Computed values

Formula & Space group & Method & Result \\
\hline
ThCr2Si2-type LaCo$_{2}$P$_{2}$ & I4/mmm & DFT-PBEsol & unit cell volume (Z = 2) 154.7 Å³ \\
Ag$_{3}$AsO$_{4}$ (trisilver arsenate) & R3c & DFT-PBEsol & unit cell volume (hexagonal axes, Z = 6) 681.2 Å³ \\
ThMn2B6 & Immm & DFT-r2SCAN & unit cell volume 170.6 Å³; number of atoms in the cell 18; volume per atom 9.480 Å³ \\
C$_{6}$H$_{10}$N$_{2}$O$_{4}$ & Ibam & r2SCAN+rVV10 & unit cell volume 679.4 Å³; number of atoms in the cell 88 \\
SrZn$_{2}$F$_{6}$ & C2/m & SevenNet-0 (machine-learned potential) & unit cell volume 276.3 Å³; number of formula units Z 2 \\
ZrPtGa & P-62c & DFT-r2SCAN & unit cell volume 315.9 Å³; number of formula units Z 6; volume per atom 17.55 Å³ \\
ErNiSb & P4/nmm & DFT-r2SCAN & unit cell volume (6 atoms) 122.0 Å³ \\
TaW$_{5}$Mo$_{4}$ & P4/mmm & DFT-PBEsol & unit cell volume (Z = 1) 157.3 Å³; volume per atom 15.73 Å³ \\
Cs$_{2}$Zn$_{25}$Te$_{26}$ & P-4m2 & r2SCAN+rVV10 & unit cell volume 1532 Å³; number of atoms in the cell 53; volume per atom 28.90 Å³ \\
Th3SiAs2 & P4/nmm & DFT-PBE & unit cell volume 327.4 Å³; number of formula units Z 2 \\
WNi4 & I4/m & DFT-HSE06 & unit cell volume 113.0 Å³; number of atoms in the cell 10; volume per atom 11.30 Å³ \\
MnPd5Au2 & Pbam & DFT-r2SCAN & unit cell volume 248.3 Å³; number of atoms in the cell 16 \\
Na$_{2}$TlTaSe$_{4}$ & I-42m & r2SCAN+rVV10 & unit cell volume (Z = 2) 433.4 Å³ \\
BaMn$_{2}$S$_{3}$ & Cmcm & DFT-r2SCAN & unit cell volume 569.5 Å³; number of atoms in the cell 24; volume per atom 23.73 Å³ \\
Cd3Hg3S5Se & P3m1 & Stillinger-Weber (force field) & unit cell volume 305.3 Å³; number of atoms in the cell 12; volume per atom 25.44 Å³ \\
CdHg4S2Se3 & Cm & PET-MAD-S 1.6 (machine-learned potential) & unit cell volume 562.1 Å³; number of atoms in the cell 20; volume per atom 28.10 Å³ \\